Crystal & Symmetry & Functional & Remark & Result \\
\hline
Ta5Au & Cmmm & r2SCAN & - & volume of the unit cell (Z = 2) 212.8 Å³ \\
Ti3N & P6322 & r2SCAN & - & cell volume (Z = 2) 110.2 Å³ \\
Cu$_{2}$PdGeSe$_{4}$ & No. 121 & r2SCAN & - & unit cell volume (16 atoms) 347.5 Å³ \\
Ba$_{3}$PtO$_{4}$ & No. 167 & r2SCAN & - & unit cell volume (hexagonal axes) 914.6 Å³; number of formula units Z 6; volume per atom 19.05 Å³ \\
Ag$_{3}$PSe$_{4}$ & No. 215 & HSE06 & - & unit cell volume (8 atoms) 205.3 Å³; volume per atom 25.66 Å³ \\
ThCuPO & No. 129 & GAM & - & cell volume 125.1 Å³; number of formula units Z 2 \\
SiPBr & Ima2 & PET-MAD-S 1.6+D3(BJ) (machine-learned potential) & doubtful: it relaxed to a cell whose proportions differ from the given one's by over 8% & conventional cell volume 331.4 Å³; number of formula units Z 4 \\
KPd2O3 & R-3m & PBEsol & - & unit cell volume (hexagonal axes) 590.5 Å³; number of atoms in the cell 36 \\